{"compound": "CsAc(SeO₄)₂", "space_group": "P3̄", "method": "DFT-r2SCAN", "electron effective mass mn* (density of states) [m_0]": 0.59, "conduction-band effective DOS at 300 K [per cm³]": 1.1e+19, "CB1–CB2 separation [eV]": 1.25, "mh [m_0]": 4.5, "hole DOS mass mdh [m_0]": 7.9, "effective density of states for holes at T = 300 K [per cm³]": 5.6e+20}
{"compound": "O3-NaCoO2", "space_group": "R-3m", "method": "r2SCAN+U", "electron effective mass mn* (density of states) [m_0]": 4.4, "conduction-band effective DOS at 300 K [per cm³]": 2.3e+20, "CB1–CB2 separation [eV]": 0.68, "mh [m_0]": 3.2, "hole DOS mass mdh [m_0]": 11, "effective density of states for holes at T = 300 K [per cm³]": 8.8e+20}
{"compound": "Y₂MnSbO₇", "space_group": "Imma", "method": "r2SCAN+U", "electron effective mass mn* (density of states) [m_0]": 0.73, "conduction-band effective DOS at 300 K [per cm³]": 1.6e+19, "energy separation to the next conduction band of the same spin [eV]": 1.51, "absolute energy difference between the majority- and minority-spin conduction band edges [eV]": 1.89, "mh [m_0]": 2.1, "hole DOS mass mdh [m_0]": 2.8}
{"compound": "Rb2CuVSe4", "space_group": "Fddd", "method": "r2SCAN+rVV10", "electron effective mass mn* (density of states) [m_0]": 4.5, "conduction-band effective DOS at 300 K [per cm³]": 2.4e+20, "CB1–CB2 separation [eV]": 0.00, "mh [m_0]": 1.8, "hole DOS mass mdh [m_0]": 4.9, "effective density of states for holes at T = 300 K [per cm³]": 2.7e+20}